[r²SCAN] Sc3RhGa2AlSn2 in Amm2: absorption cross section per unit volume of a small sphere in water from 400 to 700 nm = 10 μm²/μm³, absorption cross section per unit volume of a small sphere in water from 700 to 1350 nm = 3.7 μm²/μm³
[r²SCAN] HfNiRhAl in F-43m: absorption cross section per unit volume of a small sphere in water from 400 to 700 nm = 13 μm²/μm³, absorption cross section per unit volume of a small sphere in water from 700 to 1350 nm = 7.8 μm²/μm³